Computed values

Within r²SCAN, CrIn2O8Te (Cmmm) (600 K) is found to have a lattice contribution to the thermal conductivity parallel to a of 9.7 W/(m·K), a κL along b of 5.6 W/(m·K) and a lattice thermal conductivity κl in the c direction of 9.8 W/(m·K).
Ba2HfMnO6 (Fm-3m) (600 K) was studied in r2SCAN+U, where its lattice thermal conductivity equals 5.1 W/(m·K), its phonon thermal conductivity of the isotopically pure crystal equals 5.1 W/(m·K), its lattice thermal conductivity including grain-boundary scattering (100 nm grains) equals 3.6 W/(m·K), its thermal diffusivity α (lattice only) equals 1.7 mm²/s, its isochoric heat capacity per unit volume equals 2.99 MJ/(m³ K) and its specific-heat-weighted anharmonic phonon linewidth in percent of frequency equals 3.1.
GeSiSe3 (C2/m) (at 600 K) was studied in r2SCAN+rVV10, where its lattice thermal conductivity equals 2.2 W/(m·K), its phonon thermal conductivity of the isotopically pure crystal equals 2.3 W/(m·K), its lattice thermal conductivity including grain-boundary scattering (100 nm grains) equals 1.9 W/(m·K), its thermal diffusivity α (lattice only) equals 1.4 mm²/s, its isochoric heat capacity per unit volume equals 1.61 MJ/(m³ K) and its specific-heat-weighted anharmonic phonon linewidth in percent of frequency equals 2.6.
Within r²SCAN, SrCaB5O9Cl·H2O (P1) (300 K) is found to have a lattice thermal conductivity of 1.9 W/(m·K), a phonon thermal conductivity of the isotopically pure crystal of 2.0 W/(m·K), a lattice thermal conductivity including grain-boundary scattering (100 nm grains) of 1.8 W/(m·K), a thermal diffusivity α (lattice only) of 0.88 mm²/s and an isochoric heat capacity per unit volume of 2.19 MJ/(m³ K).
Within r2SCAN+rVV10, P2Pd3S8 (P-3m1) (300 K) is found to have a lattice thermal conductivity of 2.8 W/(m·K), a phonon thermal conductivity of the isotopically pure crystal of 2.8 W/(m·K), a lattice thermal conductivity including grain-boundary scattering (100 nm grains) of 1.9 W/(m·K), a thermal diffusivity α (lattice only) of 1.8 mm²/s, an isochoric heat capacity per unit volume of 1.55 MJ/(m³ K) and a specific-heat-weighted anharmonic phonon linewidth in percent of frequency of 0.82.
Within r²SCAN, IKNiO6 (P312) (600 K) is found to have a lattice contribution to the thermal conductivity parallel to a of 6.0 W/(m·K), a κL along b of 6.0 W/(m·K) and a lattice thermal conductivity κl in the c direction of 0.80 W/(m·K).
Within r²SCAN, SrCaYRuO6 (Pc) (at 300 K) is found to have a lattice thermal conductivity of 2.8 W/(m·K), a phonon thermal conductivity of the isotopically pure crystal of 2.8 W/(m·K), a lattice thermal conductivity including grain-boundary scattering (100 nm grains) of 2.1 W/(m·K), a thermal diffusivity α (lattice only) of 1.1 mm²/s, an isochoric heat capacity per unit volume of 2.53 MJ/(m³ K) and a specific-heat-weighted anharmonic phonon linewidth in percent of frequency of 2.8.
Bi2O2S3Sr2 (C2/m) (300 K) was studied in r²SCAN, where its lattice thermal conductivity equals 1.7 W/(m·K), its phonon thermal conductivity of the isotopically pure crystal equals 1.7 W/(m·K), its lattice thermal conductivity including grain-boundary scattering (100 nm grains) equals 1.5 W/(m·K), its thermal diffusivity α (lattice only) equals 1.1 mm²/s, its isochoric heat capacity per unit volume equals 1.65 MJ/(m³ K) and its specific-heat-weighted anharmonic phonon linewidth in percent of frequency equals 3.9.
β-Mg3As2 (P-3m1) (at 300 K) was studied in r²SCAN, where its lattice contribution to the thermal conductivity parallel to a equals 1.9 W/(m·K), its κL along b equals 1.9 W/(m·K) and its lattice thermal conductivity κl in the c direction equals 2.1 W/(m·K).
Within r2SCAN+rVV10, Sr6TeSe3S2 (C2/m) (at 600 K) is found to have a lattice thermal conductivity of 2.5 W/(m·K), a phonon thermal conductivity of the isotopically pure crystal of 2.5 W/(m·K), a lattice thermal conductivity including grain-boundary scattering (100 nm grains) of 1.8 W/(m·K), a thermal diffusivity α (lattice only) of 1.8 mm²/s, an isochoric heat capacity per unit volume of 1.35 MJ/(m³ K) and a specific-heat-weighted anharmonic phonon linewidth in percent of frequency of 3.2.
Y3Au3Bi4 (I-43d) (at 300 K) was studied in r2SCAN+rVV10, where its lattice thermal conductivity equals 1.2 W/(m·K), its phonon thermal conductivity of the isotopically pure crystal equals 1.2 W/(m·K), its lattice thermal conductivity including grain-boundary scattering (100 nm grains) equals 0.80 W/(m·K), its thermal diffusivity α (lattice only) equals 0.78 mm²/s, its isochoric heat capacity per unit volume equals 1.59 MJ/(m³ K) and its specific-heat-weighted anharmonic phonon linewidth in percent of frequency equals 2.0.
Ba4KOSb3 (I4/mcm) (300 K) was studied in r2SCAN+rVV10, where its lattice thermal conductivity equals 1.4 W/(m·K), its phonon thermal conductivity of the isotopically pure crystal equals 1.4 W/(m·K), its lattice thermal conductivity including grain-boundary scattering (100 nm grains) equals 1.0 W/(m·K), its thermal diffusivity α (lattice only) equals 1.2 mm²/s, its isochoric heat capacity per unit volume equals 1.12 MJ/(m³ K) and its specific-heat-weighted anharmonic phonon linewidth in percent of frequency equals 1.6.
Within r2SCAN+U, B2CaMnO6 (R-3) (600 K) is found to have a lattice contribution to the thermal conductivity parallel to a of 7.9 W/(m·K), a κL along b of 7.9 W/(m·K) and a lattice thermal conductivity κl in the c direction of 4.1 W/(m·K).
Within r²SCAN, Hf2Pd4Sb4Zr (I-42m) (600 K) is found to have a lattice contribution to the thermal conductivity parallel to a of 3.6 W/(m·K), a κL along b of 3.6 W/(m·K) and a lattice thermal conductivity κl in the c direction of 3.3 W/(m·K).
Cr2MoO6 (P42/mnm) (300 K) was studied in r2SCAN+U, where its lattice contribution to the thermal conductivity parallel to a equals 22 W/(m·K), its κL along b equals 22 W/(m·K) and its lattice thermal conductivity κl in the c direction equals 24 W/(m·K).
CuMg5O6 (C2/m) (300 K) was studied in r²SCAN, where its lattice thermal conductivity equals 13 W/(m·K), its phonon thermal conductivity of the isotopically pure crystal equals 14 W/(m·K), its lattice thermal conductivity including grain-boundary scattering (100 nm grains) equals 8.0 W/(m·K), its thermal diffusivity α (lattice only) equals 4.0 mm²/s, its isochoric heat capacity per unit volume equals 3.36 MJ/(m³ K) and its specific-heat-weighted anharmonic phonon linewidth in percent of frequency equals 1.4.